Calculations on tetragonal Mg-Mo-Rh compound Mg2MoRh3 (space group P4/mmm, No. 123) with r²SCAN yield a mean Bader basin volume (Mg) of 5.1 Å³, a mean Bader basin volume (Mo) of 13.6 Å³ and a mean Bader basin volume (Rh) of 21.3 Å³.